First-principles data

Pd₂La₂GeAs (P6̄m2) by DFT (r2SCAN) -> formation enthalpy -1.21 eV/atom
Ru₂W₃V₄ (P3̄m1) by DFT (r2SCAN) -> V 3d orbital occupancy per atom 3.8, occupied V 3d band centre relative to EF -2.40 eV, W 5d orbital occupancy per atom 5.1, occupied W 5d band centre relative to EF -2.90 eV, Ru 4d orbital occupancy per atom 7.2, occupied Ru 4d band centre relative to EF -3.50 eV